Computed values

With r²SCAN+rVV10, we obtain for thallium(10-10) (P6_3/mmc) on a Ba2HfS4(001) (I4/mmm) substrate (remark: this method failed a lab check: work of separation) an interfacial work of separation of 0.48 J/m^2. With r²SCAN+rVV10, we obtain for scandium niobate (110) (P2/c) on a gadolinium orthogallate (100) (Pnma) substrate an interfacial work of separation of 1.98 J/m^2, a shortest interatomic distance across the interface of 1.95 angstrom and an interfacial dipole energy of 0.29 eV. With r²SCAN+rVV10, we obtain for V3Sb(110) (Pm-3n) on a HfIr3(110) (Pm-3m) substrate an interfacial work of separation of 7.24 J/m^2, a shortest interatomic distance across the interface of 2.31 angstrom and a Φ(V3Sb) − Φ(HfIr3) of -0.887 eV. With r²SCAN+rVV10, we obtain for Pm-3m VTc(110) on P213 CoSi(110) an interfacial work of separation of 4.53 J/m^2, a shortest interatomic distance across the interface of 2.32 angstrom and a Φ(VTc) − Φ(CoSi) of -0.40 eV.